Calculated properties

With HSE06, we obtain for RbMnBeAs2 (I-4m2) a theoretical spin-resolved band gap (one channel) of 2.15 eV.
With HSE06, we obtain for LaBi2O4Se (P4/mmm) a theoretical spin-resolved band gap (one channel) of 2.04 eV.
Calculations on Ba4SrFe3O12 (Im-3m) with HSE06 yield a theoretical spin-resolved band gap (one channel) of 2.69 eV.
Calculations on K6NbP4 (P63mc) with HSE06 yield a theoretical spin-resolved band gap (one channel) of 2.06 eV.
With HSE06, we obtain for Rb2CrSe3 (Cmcm) a theoretical spin-resolved band gap (one channel) of 2.64 eV.
Calculations on Rb2Ni3RhF12 (R-3m) with HSE06 yield a theoretical spin-resolved band gap (one channel) of 4.61 eV.
Calculations on Ac5Sn2O12 (C2/m) with HSE06 yield a theoretical spin-resolved band gap (one channel) of 4.65 eV.
Calculations on MnInSn2Se5 (Cmc21) with HSE06 yield a theoretical spin-resolved band gap (one channel) of 1.66 eV.
Calculations on K2HgZn3F12 (C2/m) with HSE06 yield a theoretical spin-resolved band gap (one channel) of 5.62 eV.
With HSE06, we obtain for LaCr3Ti4O12 (Im-3) a theoretical spin-resolved band gap (one channel) of 4.47 eV.